At the r2SCAN+rVV10 with HSE06 band edges level, the BaO₂H₂ (001) (P2₁/c)/GeTe (112̄0) (R3m) heterojunction shows a ΔEv (film relative to the substrate) of -2.12 eV and a ΔEc (film relative to the substrate) of 3.65 eV.